Simulation summary

Q: What does r2SCAN give for MgGaAlO4 (P4122) (at 300 K)?
A: The intragrain lattice thermal conductivity along a for a grain size of 100 nm is 9.6 W/(m K), the lattice thermal conductivity along the b axis within a single 100 nm grain is 9.6 W/(m K) and the lattice contribution to the thermal conductivity along c within one grain of size 100 nm is 11 W/(m K).

Q: What does r2SCAN+U give for Sr3Mn2O6 (#167) (temperature: 600 K)?
A: The intragrain lattice thermal conductivity along a for a grain size of 100 nm is 2.2 W/(m K), the lattice thermal conductivity along the b axis within a single 100 nm grain is 2.2 W/(m K) and the lattice contribution to the thermal conductivity along c within one grain of size 100 nm is 3.2 W/(m K).

Q: What does r2SCAN give for ThAgPO (#129) (temperature: 600 K) (remark: These force constants put the top of the spectrum at 499 cm⁻¹, where frozen waves give 563, so the fit is doubtful)?
A: The intragrain lattice thermal conductivity along a for a grain size of 100 nm is 3.1 W/(m K), the lattice thermal conductivity along the b axis within a single 100 nm grain is 3.1 W/(m K) and the lattice contribution to the thermal conductivity along c within one grain of size 100 nm is 0.77 W/(m K).

Task: estimate the r2SCAN+rVV10 result for Ba2TiSe4 (#11) (temperature: 600 K).
Answer: intragrain lattice thermal conductivity along a for a grain size of 100 nm 0.40 W/(m K), lattice thermal conductivity along the b axis within a single 100 nm grain 0.42 W/(m K) and lattice contribution to the thermal conductivity along c within one grain of size 100 nm 0.48 W/(m K)

Task: estimate the r2SCAN result for SrTiGeO5 (#14) (temperature: 600 K).
Answer: intragrain lattice thermal conductivity along a for a grain size of 100 nm 2.3 W/(m K), lattice thermal conductivity along the b axis within a single 100 nm grain 2.0 W/(m K) and lattice contribution to the thermal conductivity along c within one grain of size 100 nm 2.1 W/(m K)

Q: What does r2SCAN+rVV10 give for Cr2Te2BrCl (Pmm2) (at 300 K) (remark: metallic, and in good metals electrons carry most of the heat; the lattice part leaves out scattering by electrons, so may be too high)?
A: The intragrain lattice thermal conductivity along a for a grain size of 100 nm is 8.7 W/(m K), the lattice thermal conductivity along the b axis within a single 100 nm grain is 4.1 W/(m K) and the lattice contribution to the thermal conductivity along c within one grain of size 100 nm is 0.54 W/(m K).

Q: What does r2SCAN give for Zr3Ni4Bi4 (I-42m) (at 300 K)?
A: The intragrain lattice thermal conductivity along a for a grain size of 100 nm is 3.4 W/(m K), the lattice thermal conductivity along the b axis within a single 100 nm grain is 3.4 W/(m K) and the lattice contribution to the thermal conductivity along c within one grain of size 100 nm is 3.2 W/(m K).

Task: estimate the r2SCAN result for SrCdB2O5 (#15) (temperature: 600 K).
Answer: intragrain lattice thermal conductivity along a for a grain size of 100 nm 1.3 W/(m K), lattice thermal conductivity along the b axis within a single 100 nm grain 1.2 W/(m K) and lattice contribution to the thermal conductivity along c within one grain of size 100 nm 1.2 W/(m K)

Task: estimate the r2SCAN result for LiSr4Si4N8F (#104) (temperature: 600 K).
Answer: intragrain lattice thermal conductivity along a for a grain size of 100 nm 2.2 W/(m K), lattice thermal conductivity along the b axis within a single 100 nm grain 2.2 W/(m K) and lattice contribution to the thermal conductivity along c within one grain of size 100 nm 3.3 W/(m K)

Q: What does r2SCAN+U give for Ba4NiO6 (#167) (temperature: 300 K)?
A: The intragrain lattice thermal conductivity along a for a grain size of 100 nm is 2.0 W/(m K), the lattice thermal conductivity along the b axis within a single 100 nm grain is 2.0 W/(m K) and the lattice contribution to the thermal conductivity along c within one grain of size 100 nm is 2.5 W/(m K).

Q: What does r2SCAN+U give for Ca2Cr2O5 (Ima2) (at 300 K)?
A: The intragrain lattice thermal conductivity along a for a grain size of 100 nm is 3.0 W/(m K), the lattice thermal conductivity along the b axis within a single 100 nm grain is 3.2 W/(m K) and the lattice contribution to the thermal conductivity along c within one grain of size 100 nm is 2.9 W/(m K).

Task: estimate the r2SCAN+U result for SrMg14FeO16 (#47) (temperature: 300 K).
Answer: intragrain lattice thermal conductivity along a for a grain size of 100 nm 2.5 W/(m K), lattice thermal conductivity along the b axis within a single 100 nm grain 2.7 W/(m K) and lattice contribution to the thermal conductivity along c within one grain of size 100 nm 2.2 W/(m K)

Q: What does r2SCAN give for Zr2Ru3Sb2 (#160) (temperature: 600 K)?
A: The intragrain lattice thermal conductivity along a for a grain size of 100 nm is 4.6 W/(m K), the lattice thermal conductivity along the b axis within a single 100 nm grain is 4.6 W/(m K) and the lattice contribution to the thermal conductivity along c within one grain of size 100 nm is 3.9 W/(m K).

Task: estimate the r2SCAN result for La2CuRhO6 (R-3) (at 300 K).
Answer: intragrain lattice thermal conductivity along a for a grain size of 100 nm 1.6 W/(m K), lattice thermal conductivity along the b axis within a single 100 nm grain 1.6 W/(m K) and lattice contribution to the thermal conductivity along c within one grain of size 100 nm 1.4 W/(m K)

Q: What does r2SCAN give for Sr2NbWN5 (Cmc21) (at 600 K)?
A: The intragrain lattice thermal conductivity along a for a grain size of 100 nm is 3.8 W/(m K), the lattice thermal conductivity along the b axis within a single 100 nm grain is 1.1 W/(m K) and the lattice contribution to the thermal conductivity along c within one grain of size 100 nm is 1.2 W/(m K).

Task: estimate the r2SCAN+U result for InMoO4 (#15) (temperature: 300 K).
Answer: intragrain lattice thermal conductivity along a for a grain size of 100 nm 4.7 W/(m K), lattice thermal conductivity along the b axis within a single 100 nm grain 2.4 W/(m K) and lattice contribution to the thermal conductivity along c within one grain of size 100 nm 4.8 W/(m K)